MnRuCo₂Sn₂ in P3̄m1; PBE (remark: another spin order may be lower); total spin moment per formula unit: 5.26 μB
Tl3ThF7 in Cmcm; r2SCAN+rVV10; total spin moment per formula unit: 0.00 μB
PtMnO₂ in P4/mmm; WC; total spin moment per formula unit: 0.00 μB
C₄H₄N₈ in P2₁/c; r²SCAN; total spin moment per formula unit: 0.00 μB